Computed values

r²SCAN predicts that a (010) slab of BaCuF₄ (Cmc2₁, no. 36) (outermost layer F, subsurface F and Ba) has a shift of the outer F atoms toward the vacuum, relative to the slab midplane of -0.01 Å.